Mn2Sn (space group Pnma)
functional: DFT (r2SCAN)
calculated band gap with spin-orbit coupling: 0.00 eV

Ca2Ga3Sn (space group Cm)
functional: DFT (r2SCAN)
calculated band gap: 0.00 eV

CePdCd (space group P-62m)
functional: DFT (r2SCAN)
site moments (Ce): 1.03 μB

Zn2SnGeAs4 (space group I-4)
functional: DFT (r2SCAN)
density: 5.40 g/cm³
energy above competing phases: 6 meV/atom
cohesive energy: 2.93 eV/atom

scandium tantalate (ScTaO4) (space group Cmmm)
functional: revTPSS
formation energy: -3.11 eV/atom

Ca2Ge3O8 (space group C2/m), conduction electrons
functional: r²SCAN + SOC
highest power factor over relaxation time (300 K): 2.7 ×10¹⁰ W/(m K² s)
highest power factor over relaxation time (600 K): 7.4 ×10¹⁰ W/(m K² s)
highest power factor over relaxation time (900 K): 13 ×10¹⁰ W/(m K² s)

orthorhombic yttrium tungstate, conduction electrons
functional: hybrid DFT (HSE06)
Seebeck coefficient at 600 K (doping 1e+18 per cm³): -671 μV/K
Seebeck coefficient at 600 K (doping 1e+19 per cm³): -473 μV/K
Seebeck coefficient at 600 K (doping 1e+20 per cm³): -276 μV/K
Seebeck coefficient at 600 K (doping 1e+21 per cm³): -91 μV/K

magnesium orthosilicate (Mg2SiO4) (space group Cmc21)
functional: hybrid DFT (HSE06)
calculated band gap: 6.73 eV
observed: Mg2SiO4 (forsterite, Pnma): band gap 7.8 eV

Sr3Pt7Ag2 (space group R-3m)
functional: DFT (r2SCAN)
mean interband ε2 from 800 to 2500 nm: 30

a-Ge-Te-S-Se (26 at.% Te, 24 at.% S and 20 at.% Se, balance Ge)
functional: r²SCAN+rVV10
remark: a learned potential made the glass; this method failed its lab check; its conductivities tend to be low
Allen-Feldman thermal conductivity (600 K): 0.144 W/(m K)

Hf2ON2 (space group I4/mmm), N-site Si
functional: hybrid DFT (HSE06)
transition level above valence band (+3/+2): 1.45 eV
transition level below conduction band (+3/+2): 1.57 eV
transition level above valence band (+2/+1): 2.52 eV
transition level below conduction band (+2/+1): 0.51 eV

Ta2Rh2GaSb (space group I-42d)
functional: HSE06 + SOC
undoped Seebeck coefficient (600 K): -598 μV/K
undoped Seebeck coefficient (900 K): -504 μV/K

Sr3Ru2Sb4O18 (space group P-31m)
functional: hybrid DFT (HSE06)
calculated least direct gap: 2.49 eV

Ir2Co3PtAl2 (space group Pmmm)
functional: hybrid DFT (HSE06)
formation energy: -0.59 eV/atom

ScV2 (space group I4/mmm)
functional: DFT (r2SCAN)
field gradient Vzz (Sc): -3.91 ×10²¹ V/m²
field gradient's asymmetry (Sc): 0.00
quadrupole coupling size (Sc): 20.8 MHz
highest NQR line (Sc): 4.45 MHz
field gradient Vzz (V): 3.32 ×10²¹ V/m²
field gradient's asymmetry (V): 0.00

AgZn3(100) surface (space group Pmm2)
functional: DFT (r2SCAN)
surface energy: 0.93 J/m2